the (0001) Pd2 Pt1 surface [P-3m1] was studied in r²SCAN, where its work function equals 5.17 eV.
the (110) Au4 Pt1 Y5 surface [P4/mmm] (5.0 Å film) was studied in r²SCAN, where its work function equals 3.28 eV.
Within r²SCAN, the (20-21) Ge3 Ir1 La2 surface [P6/mmm] is found to have a work function of 3.50 eV.
the (100) ordered In0.25Ga0.75 surface [I4/mmm] (8.1 Å film) was studied in HSE06, where its work function equals 4.12 eV.
Within r2SCAN+rVV10, the (10-1) Ba2 O10 W3 surface [C2/m] is found to have a work function of 4.06 eV.
Within r²SCAN, the (110) Ga2 Ta1 surface [Cmcm] (top layer Ga, then Ga and Ta) is found to have a work function of 4.46 eV.
the (02-21) Al13 Fe3 surface [R3c] (top layer FeAl2, then Al and Fe) was studied in r²SCAN, where its work function equals 4.26 eV.
the (111) B2 N3 Th3 surface [Cmmm] was studied in r2SCAN+rVV10, where its work function equals 2.31 eV.
The (111) surface of FeB [Cmcm] (ending in B over Fe) was studied in r²SCAN, where its work function equals 5.03 eV. Measurements on FeB (Pnma) find a work function of 3.6 eV.
the (001) In6 Ni1 Rh5 surface [P2/m] (20.5 Å film) was studied in HSEsol, where its work function equals 4.73 eV.
Within r²SCAN, the (0001) ordered Mg0.5Zn0.5HfRh2 surface [R-3m] (top layer Rh, then Hf) is found to have a work function of 4.28 eV.
The (10-10) surface of Ti2P [P-62m] (ending in Ti over P, Ti and Ti2P) was studied in r²SCAN, where its work function equals 3.99 eV.
Within HSE06, a (010)-oriented film of B4 Mn1 (about 11 Å thick, with C for the outermost B) (remark: doubtful) is found to have a work function of 5.73 eV.
Within r2SCAN+rVV10, the (001) Bi2 Sr1 Zn1 surface [I4/mmm] (top layer a half-occupied layer of Sr, then Bi) is found to have a work function of 2.85 eV.
the (01-12) Al4 Co2 Mn1 surface [R-3m] was studied in r²SCAN, where its work function equals 4.15 eV.
Within r²SCAN, the (0001) B1 Na1 Pt3 surface [P6/mmm] (top layer Na, then 3 Pt) is found to have a work function of 3.08 eV.
The (100) surface of Zr2TiAl [Fm-3m] (ending in TiAl over 2 Zr) was studied in r²SCAN, where its work function equals 3.43 eV.
the (103) Ge2 Ir2 Sr1 surface [I4/mmm] was studied in LDA, where its work function equals 4.23 eV.
Within r²SCAN, the (100) FeB-type YbCu surface (top layer Yb, then Cu) is found to have a work function of 2.58 eV.
the (101) Nb3 Si1 surface [I-4] (top layer Nb, then Nb and Si) was studied in r²SCAN, where its work function equals 3.77 eV.
the (110) antiperovskite Sc3PbB surface was studied in r2SCAN+rVV10, where its work function equals 2.58 eV.
The (100) surface of La5RuTe2 [Pbam] (ending in La over La and Te) was studied in r2SCAN+rVV10, where its work function equals 2.74 eV.
Within r²SCAN, the (20-1) As3 W2 surface [C2/m] (top layer As, then As and W) is found to have a work function of 5.29 eV.
Within r²SCAN, the (110) Ga1 Nb5 surface [Cmmm] (top layer Nb, then Nb and Nb) is found to have a work function of 3.99 eV.
the (-211) Fe4 Ni3 surface [P-1] was studied in r²SCAN, where its work function equals 4.90 eV.
Within r²SCAN, the (100) Al2 Zr3 surface [P42/mnm] (top layer a half-occupied layer of Zr, then 2 Al) is found to have a work function of 3.80 eV.
the (110) C2 Co1 Nd1 surface [Cc] (top layer a half-occupied layer of Nd, then Co) was studied in r²SCAN, where its work function equals 2.30 eV.
Within r²SCAN, the (11-23) Al3 Cu1 Hf2 surface [R-3m] is found to have a work function of 4.11 eV.
Within r²SCAN, the (100) Li2 Sn5 surface [P4/mbm] (top layer a half-occupied layer of Sn, then Sn and Li) is found to have a work function of 4.14 eV.
The (100) surface of Nb4CoP [P4/mcc] (ending in Nb over Nb and Co) was studied in r²SCAN, where its work function equals 3.74 eV.
Within r²SCAN, the (010) Ba8 Pt5 surface [Amm2] (top layer Ba, then Ba and Pt) is found to have a work function of 2.28 eV.
the (111) Al1 Cr5 Se8 surface [F-43m] (top layer a half-occupied layer of Cr, then Al) was studied in r²SCAN, where its work function equals 4.73 eV.